Task: estimate the r²SCAN+rVV10 result for hexagonal MoTe$_2$(0001) with a trigonal SrMg$_2$N$_2$(0001) overlayer.
Answer: work of separation 0.586 J/m², shortest distance across 3.03 Å and interface dipole -0.802 eV

Task: estimate the DFT-HSE06 result for a vacancy on the oxygen sublattice in Ga$_3$Sr$_3$SbSi$_2$O$_{14}$ (P321, #150) (on the 6g position, fractional coordinates 0.09, 0.22, 0.77) (remark: From another starting structure this defect rearranged the whole cell, so a lower form exists, its energies are upper limits, and its levels may be wrong).
Answer: transition level above valence band (+2/0) 2.66 eV and transition level below conduction band (+2/0) 2.85 eV

In the lab, H4B2O4 (phase not stated) shows a formation enthalpy of -1410 kJ/mol (single crystal, 298.15 K, solution reaction calorimetry).
Q: What does DFT-r2SCAN give for H$_4$B$_2$O$_4$ (P2$_1$/c, #14)?
A: The energy of formation is -1.41 eV/atom.

Task: estimate the r²SCAN+U result for AgMnF4 (I41md).
Answer: mean spins with what they induce (Mn) 4 μB

Task: estimate the DFT-r2SCAN result for Co2Pd (Pnma).
Answer: states at the Fermi level per eV per atom of its element (Co 3d) 0.60 and states at the Fermi level per eV per atom of its element (Pd 4d) 0.23

Task: estimate the DFT-HSE06 result for ZrPdBa$_2$O$_6$ (Fm$\bar{3}$m, #225).
Answer: electronic permittivity 5.73, refractive index 2.39, birefringence 0.000, reflectance below the gap 0.169 and electronic polarisability 20.1 Å³ per formula unit

Q: What does DFT-r2SCAN give for the (010) surface of Sr2Sc2O5 (Ima2)?
A: The surface ionization energy is 5.34 eV.

Q: What does r²SCAN+rVV10 give for VAg$_2$RbCl$_8$ (P$\bar{1}$, #2)?
A: The electron density of states mass is 9.3 m_e, the effective density of conduction states at 300 K is 7.1e+20 per cm³, the distance to the next conduction band of its spin is 0.19 eV, the hole mass is 2.3 m_e, the hole density of states mass is 5.9 m_e and the effective density of valence states at 300 K is 3.6e+20 per cm³.

Task: estimate the DFT-r2SCAN result for the (103) face of Ni$_2$ScSi$_2$ (I4/mmm, #139) (Ni-terminated, with Si beneath).
Answer: tensile surface stress averaged over directions 0.8 N/m

Q: What does DFT-HSE06 give for a zirconium-for-lanthanum substitution in H-type La$_2$Si$_2$O$_7$ (2i site at (0.24, 0.72, 0.35))?
A: The zero phonon line (hole capture at charge 0) is 4.90 eV, the relaxation energy (hole capture at charge 0) is 1.36 eV, the mean phonon energy (hole capture at charge 0) is 67 meV, the lower bound on the Huang Rhys factor (hole capture at charge 0) is 20.3, the classical barrier to nonradiative capture (hole capture at charge 0) is 2.29 eV and the emission peak if radiative (hole capture at charge 0) is 3.53 eV.

Task: estimate the DFT-r2SCAN result for YTaP$_2$O$_{12}$S (Cc, #9).
Answer: electronic permittivity by r2SCAN 2.76

Task: estimate the DFT-r2SCAN result for AuCu$_4$ (I4/m, #87).
Answer: volume 12.7 Å³/atom